Simulation summary

Formula & Symmetry & Method & Result \\
\hline
LaCuSb$_2$ & P4/nmm & r2SCAN+rVV10 & unit cell volume (8 atoms) 197.9 Å³ \\
Ca$_3$Rh & Cmcm & r2SCAN+rVV10 & volume of the unit cell 473.0 Å³; number of atoms in the cell 16 \\